Simulation summary

r2SCAN+rVV10 run on amorphous Zr50Ti39La11 oxide (remark: a learned potential made the glass; this method failed its lab check; its conductivities tend to be low) finished: harmonic (Allen-Feldman) thermal conductivity at 100 K = 0.456 W/(m K), harmonic (Allen-Feldman) thermal conductivity at 150 K = 0.660 W/(m K), harmonic (Allen-Feldman) thermal conductivity at 200 K = 0.809 W/(m K), harmonic (Allen-Feldman) thermal conductivity at 250 K = 0.914 W/(m K), harmonic (Allen-Feldman) thermal conductivity at 400 K = 1.08 W/(m K), harmonic (Allen-Feldman) thermal conductivity at 500 K = 1.13 W/(m K)
r2SCAN+rVV10 run on amorphous Si78Al22 oxynitride with 21% N (remark: a learned potential made the glass; this method failed its lab check; its conductivities tend to be low) finished: harmonic (Allen-Feldman) thermal conductivity at 600 K = 1.26 W/(m K)
r2SCAN+rVV10 run on melt-quenched amorphous SiLaOx (Si:La = 93:7) (remark: a learned potential made the glass; the cells have voids; this method failed its lab check; its conductivities tend to be low) finished: harmonic (Allen-Feldman) thermal conductivity at 600 K = 1.05 W/(m K)
r2SCAN+rVV10 run on melt-quenched amorphous Ga–Sb–Se (7 at.% Ga, 17 at.% Sb and 76 at.% Se) (remark: a learned potential made the glass; this method failed its lab check; its conductivities tend to be low) finished: harmonic (Allen-Feldman) thermal conductivity at 100 K = 0.136 W/(m K), harmonic (Allen-Feldman) thermal conductivity at 150 K = 0.143 W/(m K), harmonic (Allen-Feldman) thermal conductivity at 200 K = 0.145 W/(m K), harmonic (Allen-Feldman) thermal conductivity at 250 K = 0.147 W/(m K), harmonic (Allen-Feldman) thermal conductivity at 400 K = 0.148 W/(m K), harmonic (Allen-Feldman) thermal conductivity at 500 K = 0.149 W/(m K)
r2SCAN+rVV10 run on melt-quenched amorphous Hf-Al-Zr-O-N (cation ratio Hf:Al:Zr = 80:15:5, N/(N+O) = 0.27) (remark: a learned potential made the glass; this method failed its lab check; its conductivities tend to be low) finished: harmonic (Allen-Feldman) thermal conductivity at 600 K = 0.973 W/(m K)
r2SCAN+rVV10 run on melt-quenched amorphous La0.69Hf0.18Si0.13Ox (remark: a learned potential made the glass; this method failed its lab check; its conductivities tend to be low) finished: harmonic (Allen-Feldman) thermal conductivity at 100 K = 0.399 W/(m K), harmonic (Allen-Feldman) thermal conductivity at 150 K = 0.524 W/(m K), harmonic (Allen-Feldman) thermal conductivity at 200 K = 0.607 W/(m K), harmonic (Allen-Feldman) thermal conductivity at 250 K = 0.661 W/(m K), harmonic (Allen-Feldman) thermal conductivity at 400 K = 0.741 W/(m K), harmonic (Allen-Feldman) thermal conductivity at 500 K = 0.764 W/(m K)
r2SCAN+rVV10 run on melt-quenched amorphous ZrSiOx (Zr:Si = 59:41) (remark: a learned potential made the glass; this method failed its lab check; its conductivities tend to be low) finished: harmonic (Allen-Feldman) thermal conductivity at 100 K = 0.410 W/(m K), harmonic (Allen-Feldman) thermal conductivity at 150 K = 0.566 W/(m K), harmonic (Allen-Feldman) thermal conductivity at 200 K = 0.676 W/(m K), harmonic (Allen-Feldman) thermal conductivity at 250 K = 0.754 W/(m K), harmonic (Allen-Feldman) thermal conductivity at 400 K = 0.887 W/(m K), harmonic (Allen-Feldman) thermal conductivity at 500 K = 0.932 W/(m K)
r2SCAN+rVV10 run on melt-quenched amorphous Si–Se (5 at.% Si and 95 at.% Se) (remark: a learned potential made the glass; this method failed its lab check; its conductivities tend to be low) finished: harmonic (Allen-Feldman) thermal conductivity at 100 K = 0.122 W/(m K), harmonic (Allen-Feldman) thermal conductivity at 150 K = 0.127 W/(m K), harmonic (Allen-Feldman) thermal conductivity at 200 K = 0.129 W/(m K), harmonic (Allen-Feldman) thermal conductivity at 250 K = 0.131 W/(m K), harmonic (Allen-Feldman) thermal conductivity at 400 K = 0.132 W/(m K), harmonic (Allen-Feldman) thermal conductivity at 500 K = 0.132 W/(m K)
r2SCAN+rVV10 run on melt-quenched amorphous silicon germanium oxide (Ge/(Si+Ge) = 0.06) (remark: a learned potential made the glass; the cells have voids; this method failed its lab check; its conductivities tend to be low) finished: harmonic (Allen-Feldman) thermal conductivity at 100 K = 0.460 W/(m K), harmonic (Allen-Feldman) thermal conductivity at 150 K = 0.632 W/(m K), harmonic (Allen-Feldman) thermal conductivity at 200 K = 0.749 W/(m K), harmonic (Allen-Feldman) thermal conductivity at 250 K = 0.834 W/(m K), harmonic (Allen-Feldman) thermal conductivity at 400 K = 0.986 W/(m K), harmonic (Allen-Feldman) thermal conductivity at 500 K = 1.04 W/(m K)
r2SCAN+rVV10 run on melt-quenched amorphous B0.421C0.274N0.305:H (5 at.% H, density 2.965 g/cm³) (remark: a learned potential made the glass; the glass is under strong stress; this method failed its lab check; its conductivities tend to be low) finished: harmonic (Allen-Feldman) thermal conductivity at 600 K = 2.96 W/(m K)
r2SCAN+rVV10 run on melt-quenched amorphous Sn0.4Ga0.36Al0.24Ox (remark: a learned potential made the glass; this method failed its lab check; its conductivities tend to be low) finished: harmonic (Allen-Feldman) thermal conductivity at 100 K = 0.434 W/(m K), harmonic (Allen-Feldman) thermal conductivity at 150 K = 0.599 W/(m K), harmonic (Allen-Feldman) thermal conductivity at 200 K = 0.717 W/(m K), harmonic (Allen-Feldman) thermal conductivity at 250 K = 0.802 W/(m K), harmonic (Allen-Feldman) thermal conductivity at 400 K = 0.941 W/(m K), harmonic (Allen-Feldman) thermal conductivity at 500 K = 0.984 W/(m K)
r2SCAN+rVV10 run on melt-quenched amorphous HfSiOx (Hf:Si = 73:27) (remark: a learned potential made the glass; this method failed its lab check; its conductivities tend to be low) finished: harmonic (Allen-Feldman) thermal conductivity at 100 K = 0.348 W/(m K), harmonic (Allen-Feldman) thermal conductivity at 150 K = 0.474 W/(m K), harmonic (Allen-Feldman) thermal conductivity at 200 K = 0.569 W/(m K), harmonic (Allen-Feldman) thermal conductivity at 250 K = 0.640 W/(m K), harmonic (Allen-Feldman) thermal conductivity at 400 K = 0.759 W/(m K), harmonic (Allen-Feldman) thermal conductivity at 500 K = 0.798 W/(m K)